Calculated properties

DFT (r2SCAN) predicts that Ta₄Hf₃Ba₈O₂₄ [P3̄m1] has a unit-cell volume (Z = 1) of 563.5 Å³.

DFT (PBEsol) gives VTa₂N₃ [P6̄m2] a unit-cell volume of 59.81 Å³ and a number of atoms in the cell of 6.

SevenNet-0 (machine-learned potential) gives HfGa₂SrO₆ [R32] a unit-cell volume (hexagonal axes) of 343.5 Å³ and a number of atoms in the cell of 30.

r2SCAN+rVV10 gives K2Mg(CO3)2 [R-3m] a unit-cell volume (hexagonal axes, 33 atoms) of 387.1 Å³ and a volume per atom of 11.73 Å³.

DFT (r2SCAN) predicts that AgNi₃Al₄ [P4̄m2] has a unit-cell volume of 105.7 Å³, a number of formula units Z of 1 and a volume per atom of 13.21 Å³.

DFT (r2SCAN) predicts that Bi₂Ag₂Sr [P4/nmm] has a unit-cell volume of 284.1 Å³ and a number of atoms in the cell of 10.

PBE+U predicts that MnZnSrF₇ [C2] has a unit-cell volume (40 atoms) of 531.2 Å³.

MACE-MPA-0+D3(BJ) (machine-learned potential) gives SnAl₂SrO₆ [I4̄2m] a unit-cell volume of 208.9 Å³, a number of formula units Z of 2 and a volume per atom of 10.45 Å³.

DFT (r2SCAN) gives Hf₃ScN₄ [Pm3̄m] a unit-cell volume (8 atoms) of 91.92 Å³.

rev-vdW-DF2 gives HgK₄P₂ [R3̄m] a unit-cell volume (hexagonal axes) of 743.1 Å³ and a number of atoms in the cell of 21.

SOGGA predicts that Sr₂AgLiAs₂ [P4̄m2] has a unit-cell volume (6 atoms) of 138.3 Å³ and a volume per atom of 23.04 Å³.

r2SCAN+U+rVV10 predicts that FeLaCaO₄ [P4/nmm] has a unit-cell volume of 181.9 Å³, a number of formula units Z of 2 and a volume per atom of 12.99 Å³.